Within r²SCAN, Ga2PdSc [#63] (remark: metallic, and in good metals electrons carry most of the heat) is found to have a bulk over shear modulus of 2.15, a longitudinal sound speed of 5.16 km/s, a transverse sound speed of 2.77 km/s, a mean sound speed of 3.09 km/s, a Debye temperature of 359 K and a minimum lattice thermal conductivity of 0.91 W/(m K).
Rh3RbCs2F12 [#166] was studied in r²SCAN, where its mean Bader basin volume (Cs) equals 37.1 Å³, its mean Bader basin volume (Rb) equals 24.5 Å³, its mean Bader basin volume (Rh) equals 12.1 Å³ and its mean Bader basin volume (F) equals 14.5 Å³.